DFT results

Within DFT (r2SCAN), Mn4 Ni5 Zn1 (space group P4/mmm, No. 123) is found to have a bulk modulus B0 of 155 GPa.
As5 O14 Sb3 (space group P-1, No. 2) was studied in DFT (r2SCAN), where its theoretical band gap equals 2.69 eV.